First-principles data

Compound  Symmetry  Functional  Deformation potential constant E1 for electrons [eV]
tetragonal Al2SiTe  I-42d  strained cells' levels (r2SCAN, without spin-orbit coupling)  2.4